Calculated properties

| Compound | Symmetry | Functional | Result |
|---|---|---|---|
| MgAgZnGa2 | Cmcm | DFT-r2SCAN | magnitude of the Ga quadrupole coupling constant 15.9 MHz; highest nuclear quadrupole resonance frequency of gallium 8.37 MHz |
| BaZnBiF | P4/nmm | r2SCAN+rVV10 | magnitude of the Zn quadrupole coupling constant 4.47 MHz; highest nuclear quadrupole resonance frequency of zinc 1.34 MHz; electric field gradient V_zz at Bi -4.11 ×10²¹ V/m²; asymmetry parameter of the electric field gradient at Bi 0.00; magnitude of the Bi quadrupole coupling constant 42.0 MHz; highest nuclear quadrupole resonance frequency of bismuth 7.00 MHz |